First-principles data

When Hf4Fe3Al16 (space group P4/mmm) is calculated with DFT (r2SCAN), the minimum Fe–Al interatomic distance is 2.28 Å, the nearest-neighbour Al–Al distance is 2.54 Å and the minimum Hf–Al interatomic distance is 2.90 Å.

We ran DFT (r2SCAN) on orthorhombic Cu2S (copper(I) sulfide) (space group #62) and found that its electron effective mass m* is 0.19 m0.

We ran DFT (r2SCAN) on hexagonal La3Pd2ZnIn3 (space group #189) and found that its incompressibility is 74 GPa.

When a WTeSe/InSe van der Waals heterostructure is calculated with HSE06 with r²SCAN's spin-orbit shift, the calculated band gap E_g of InSe is 2.39 eV and the calculated band gap E_g of WTeSe is 1.49 eV.

When defect pyrochlore CsW2O6 is calculated with DFT (r2SCAN), the calculated band-gap energy is 0.00 eV.

When rhombohedral LaNb6Sn5 (space group #166) is calculated with DFT (r2SCAN), the worst-axis ρ_0λ is 110 ×10⁻¹⁶ Ω m².

When monoclinic La3Ni2Ga3 (space group #12) is calculated with DFT (r2SCAN), the minimum Ni–Ga interatomic distance is 2.42 Å, the minimum La–Ni interatomic distance is 2.68 Å and the minimum La–Ga interatomic distance is 3.23 Å.

When hexagonal Mg15Si (space group #187) is calculated with DFT (r2SCAN), the incompressibility is 42 GPa.

We ran LAK on an atomically thin sheet of ZrTi2Sn2Se10 and found that its conduction band minimum below the vacuum level is 5.27 eV.

We ran DFT (r2SCAN) on monoclinic samarium oxymolybdate (T/K = 300) and found that its Λ_median of heat-carrying phonons is 27 nm, its median group velocity of heat-carrying phonons is 2.6 km/s and its τ_median of heat-conducting phonons is 8.9 ps.

When orthorhombic LiMn2O4 (lithium manganese oxide) (space group #74) (double counting: following, bands: pbesol, kelvin: 600) is calculated with PBEsol+DMFT at 600 K, the share of the density of states projected onto magnetic ions at the poorer gap edge in dynamical mean-field theory (0 if there is no gap or a wide band sets it) is 31 %.

We ran DFT (r2SCAN) on hexagonal HfAgGa (space group #187) and found that its width of the energy range where the principal components of Re ε differ in sign is 0.00 eV and its average interband contribution to Im(ε) in the 800–2500 nm range is 23.

When C on O's site in amorphous InGaZnO4 is calculated with hybrid DFT (HSE06) (remark: this method missed its lab check; a learned potential made the glass; only 2 of 6 sites gave a value), the std. dev. over sites, vertical level vs. VBM, -1 → -2 is 0.24 eV.

When MgAl2Te4 (space group I-4) (start: r²SCAN) is calculated with GW (G0W0 from r²SCAN), the calculated band-gap energy is 3.54 eV.

When O_i in amorphous SnO2 (site-averaged, E_F − E_VBM = 0, O2 molecules as the reservoir) is calculated with DFT (r2SCAN) (remark: the same calculation in HSE06 failed its lab check; a learned potential made the glass), the formation energy of the +1 charge state is 0.39 eV, the formation energy of the 0 charge state is 0.97 eV, the formation energy of the -1 charge state is 2.24 eV and the formation energy of the -2 charge state is 2.99 eV.

We ran DFT (r2SCAN) on orthorhombic CaCu5In2 (space group #71) and found that its width of the energy range where the principal components of Re ε differ in sign is 0.00 eV and its average interband contribution to Im(ε) in the 800–2500 nm range is 46.

When monoclinic Ru7Pb3 (space group #12) is calculated with DFT-PBEsol, the electronic DOS in a window of about ±0.2 eV centered on the Fermi energy is 1.231 states/eV per atom.

We ran DFT (r2SCAN) on CeCoSb2 (space group P4/nmm) and found that its volume dependence of the magnetic moment, ∂ln m/∂ln V is 1.09.

When triclinic C30H28Co2N6O10 (space group #2) is calculated with r²SCAN+rVV10, the electron effective mass for density of states calculations is 18 m0, the effective density of states in the conduction band at 300 K is 2e+21 cm^-3, the energy of the next same-spin conduction band above the lowest conduction band is 0.39 eV, the density of states effective mass of holes is 19 m0, the N_v at 300 K is 2.1e+21 cm^-3 and the energy separation to the next valence band of the same spin is 0.05 eV.

When monoclinic Rb2ThPuSe4 (space group #10) is calculated with r²SCAN+rVV10, the Rb 4p electron count per atom (filled states) is 6.0, the DOS-weighted average of E − E_F over occupied Rb 4p states is -12.72 eV, the Th 6d electron count per atom (filled states) is 2.3, the Th 5f electron count per atom (filled states) is 0.6, the DOS-weighted average of E − E_F over occupied Th 5f states is -3.21 eV and the Pu 6d electron count per atom (filled states) is 1.8.

We ran DFT (r2SCAN) on monoclinic MnNi5 (space group #8) and found that its enthalpy of formation is -0.05 eV per atom.

We ran DFT (r2SCAN) on the (210) surface of Hf5As4 (space group I4/m) and found that its surface energy is 0.97 J m⁻².

We ran DFT (r2SCAN) on hexagonal HfTa3N4 (space group #187) (remark: the magnetic order is undecided) and found that its magnetization M is 0.03 μB/atom.

When n-type carriers in monoclinic VAs2 (vanadium diarsenide) (space group #12) is calculated with r²SCAN+SOC (remark: The undoped crystal's own electrons and holes change the coefficient by 10 μV/K or more up to 10²⁰ per cm³ at 300 K, up to 10²¹ at 600 K and up to 10²¹ at 900 K, and the second set's often at heavier doping and lower temperature too. Those values hang on the overlap, and on giving electrons and holes the same relaxation time. r2SCAN can close a real gap. HSE06 gives these bands no gap), the peak relaxation-time-normalized power factor at 300 K is 6.8 ×10¹⁰ W/(m K² s), the peak relaxation-time-normalized power factor at 600 K is 13 ×10¹⁰ W/(m K² s) and the peak relaxation-time-normalized power factor at 900 K is 12 ×10¹⁰ W/(m K² s).

We ran AM05 on HfSn2 (space group Cmcm) (-2.25% biaxial strain in the (001) plane, other dimensions held) and found that its electronic DOS in a window of about ±0.2 eV centered on the Fermi energy is 0.348 states/eV per atom, its strain energy is 15.61 meV per atom and its average in-plane normal stress (+ tensile, − compressive) is -5.325 GPa.

We ran DFT (r2SCAN) on tetragonal Sr2AgAu4Zn3 (space group #115) and found that its mean Bader effective charge Q_B of Sr is 1.47 e, its mean Bader effective charge Q_B of Ag is -0.14 e, its mean Bader effective charge Q_B of Au is -0.92 e and its mean Bader effective charge Q_B of Zn is 0.30 e.

When tetragonal Ba2CuO2F2 (space group #139) is calculated with DFT-PBEsol, the electronic DOS in a window of about ±0.2 eV centered on the Fermi energy is 0.106 states/eV per atom.

We ran WC on cubic antiperovskite Ba3SnO (under uniaxial strain of +3% in the [001] direction, other dimensions fixed) (remark: without LO-TO splitting) and found that its top zone-centre optical mode is 185 cm-1.

We ran DFT (r2SCAN) on Ba3PdSn3 (space group C2/m) and found that its Ba 5p electron count per atom (filled states) is 6.0, its DOS-weighted average of E − E_F over occupied Ba 5p states is -13.96 eV, its Pd 4d electron count per atom (filled states) is 9.5, its DOS-weighted average of E − E_F over occupied Pd 4d states is -2.65 eV, its Sn 5s electron count per atom (filled states) is 1.6 and its DOS-weighted average of E − E_F over occupied Sn 5s states is -6.95 eV.

When monoclinic Pd6Pt2Sn (space group #12) is calculated with DFT (r2SCAN), the average volume per atom is 15.4 Å³ per atom.

We ran hybrid DFT (HSE06) on monoclinic CuHgInTe3 (space group #8) and found that its calculated lowest direct bandgap is 0.526 eV.

When V_Sc^{0} (next to 1 Bi, 2 Ge and 3 Te) in rhombohedral Sc8Ge3BiTe4 (space group #166) (32-atom supercell) is calculated with DFT (r2SCAN), the electronic DOS in a window of about ±0.4 eV centered on the Fermi energy is 0.254 states/eV per atom.